crystal & system & theory & remark & lowest q = 0 optical phonon frequency ν_opt (minus sign if imaginary) [cm^-1] \\
\hline
L12 FePt3 & +3% [110] uniaxial strain & MACE-MPA-0 (machine-learned potential) & not the ground state & 103.6 \\